Rb2NaAsF6 [Fm-3m] | r2SCAN meta-GGA | volume of the conventional unit cell (Z = 4): 642.4 Å³
CoNbVO6 [P1] | GGA-PBEsol | cell volume V (Z = 1): 101.4 Å³
TaNb3C2N2 [I4/mmm] | r2SCAN meta-GGA | unit cell volume: 175.3 Å³ | number of formula units Z: 2
TiNbRu2 [P4/mmm] | GGA-PBE | cell volume V: 61.32 Å³ | number of formula units Z: 1